Simulation summary

We ran r²SCAN+rVV10 on amorphous Al61Zr25Ti14 oxide (remark: a learned potential made the glass; this method failed its lab check; its conductivities tend to be low) and found that its Allen-Feldman thermal conductivity at 300 K is 1.19 W/(m K) and its thermal diffusivity at 300 K is 0.478 mm²/s.
We ran r2SCAN meta-GGA on In$_3$Nb$_4$Ti$_2$C$_3$ (space group C2/c, No. 15) and found that its field gradient Vzz (Ti) is 1.74 ×10²¹ V/m², its field gradient's asymmetry (Ti) is 0.20, its quadrupole coupling size (Ti) is 10.4 MHz and its highest NQR line (Ti) is 2.21 MHz.
We ran r2SCAN meta-GGA on Pt$_3$CeB (space group P4mm, No. 99) and found that its magnetic moment is 0.18 μB/atom.
When Mg4HgS5 (space group I-4) is calculated with r2SCAN meta-GGA, the bulk modulus is 59 GPa.
We ran r2SCAN meta-GGA on ZnPt$_6$Mg$_5$ (space group Immm, No. 71) and found that its nearest neighbours (Pt–Zn) is 2.66 Å and its nearest neighbours (Mg–Pt) is 2.68 Å.
When AuAgNb (space group P4/nmm, No. 129) is calculated with r2SCAN meta-GGA, the states at Fermi level with spin-orbit coupling is 0.37 per eV per atom.
When europium aluminum borate (space group C2, No. 5) (at 300 K) is calculated with r2SCAN meta-GGA, the median free path (heat carriers) is 7.4 nm, the median speed (heat carriers) is 3.1 km/s and the median lifetime (heat carriers) is 2.3 ps.
We ran r²SCAN with HSE06 band edges on the $\mathrm{V_{Cl}}$ defect in Na$_3$OCl (space group Pm-3m, No. 221) and found that its zero phonon line (hole capture at charge 0) is 2.83 eV, its relaxation energy (hole capture at charge 0) is 1.06 eV, its mean phonon energy (hole capture at charge 0) is 35 meV, its lower bound on the Huang Rhys factor (hole capture at charge 0) is 29.9, its classical barrier to nonradiative capture (hole capture at charge 0) is 0.75 eV and its emission peak if radiative (hole capture at charge 0) is 1.77 eV.
When Ga$_6$P$_5$As (space group P-4m2, No. 115) is calculated with DFT (PBEsol) (remark: without LO-TO splitting), the highest zone-center phonon is 380 cm-1.
We ran r2SCAN meta-GGA on a (0 0 1)-oriented surface of In$_2$La (space group Imma, No. 74) (La termination above 2 In) and found that its outer atoms move out from slab middle (La) is -0.25 Å.
When Lu2AgAsTe2 (space group R-3m) is calculated with r²SCAN+rVV10, the volume is 25.6 Å³/atom.
We ran r2SCAN meta-GGA on Al$_{12}$Mg$_{16}$La (space group I-43m, No. 217) and found that its reflectance (450 nm) is 80 %, its reflectance (550 nm) is 79 %, its reflectance (633 nm) is 80 % and its reflectance (650 nm) is 80 %.
When CsS3 (space group P-1) is calculated with r²SCAN+rVV10, the energy above hull is 0.0 meV/atom, the cohesive energy is 3.19 eV/atom and the density is 3.15 g/cm³. In the lab, it shows a density of 3.076 g/cm³ (triclinic).
When magnesium phosphide (100) [Ia-3] with a strontium oxide (100) [Fm-3m] overlayer is calculated with r²SCAN+rVV10, the work of separation is 0.81 J/m², the shortest distance across is 1.87 Å and the interface dipole is -0.71 eV.
When Ag$_2$Au$_4$Y (space group I4/mmm, No. 139) is calculated with r2SCAN meta-GGA, the formation energy is -0.42 eV/atom.
When PaPb$_3$Li$_2$S$_6$ (space group C2/m, No. 12) is calculated with r2SCAN meta-GGA, the magnetic moment is 0.08 μB/atom.
We ran r2SCAN meta-GGA on ZnSrBaN$_2$ (space group I4mm, No. 107) and found that its electron Frohlich coupling is 2.37, its electron polaron binding is 92 meV, its electron polaron mass is 1.2 m_e, its hole Frohlich coupling is 2.36, its hole polaron binding is 93 meV and its hole polaron mass is 1.7 m_e.
We ran r2SCAN meta-GGA on Al$_{11}$NiTi$_4$ (space group P4mm, No. 99) and found that its elastic constant (C11) is 222 GPa, its elastic constant (C12) is 72.9 GPa, its elastic constant (C13) is 67.0 GPa, its elastic constant (C33) is 213 GPa, its elastic constant (C44) is 94.4 GPa and its elastic constant (C66) is 114 GPa.
When AlPtHf (space group P-62m, No. 189) is calculated with PBEsol with spin–orbit coupling, the resistivity rise at 300 K is 0.35 % per K, the resistivity at 77 K is 21 μΩ cm, the resistivity of 8nm wire along best of three axes at 300 K is 47 μΩ cm, the current weighted mean free path at 300 K is 2.5 nm, the Drude lifetime at 300 K is 5.8 fs and the electronic thermal conductivity by Wiedemann Franz at 300 K is 7.5 W/(m K).
We ran r2SCAN meta-GGA on Zr$_3$MgN (space group Cmcm, No. 63) and found that its field gradient Vzz (Mg) is 1.61 ×10²¹ V/m², its field gradient's asymmetry (Mg) is 0.11, its quadrupole coupling size (Mg) is 7.73 MHz, its highest NQR line (Mg) is 2.31 MHz, its field gradient Vzz (N) is 0.69 ×10²¹ V/m² and its field gradient's asymmetry (N) is 0.18.
We ran DFT (PBEsol) on InCu$_2$Ba$_2$ (space group Immm, No. 71) and found that its bulk modulus is 37 GPa.
We ran r2SCAN meta-GGA on β-quartz-type aluminum phosphate and found that its electron effective mass is 0.55 m_e.
When MgSiO3 (space group P-1) is calculated with HSE06 hybrid DFT, the theoretical band gap is 6.20 eV. Measurements on MgSiO3 (enstatite, Pbca) find a band gap of 8.8 eV (300 K, normal-incidence specular reflectance).
We ran r²SCAN+rVV10 on tellurium disulfide (space group R-3m, No. 166) and found that its electron effective mass is 0.20 m_e.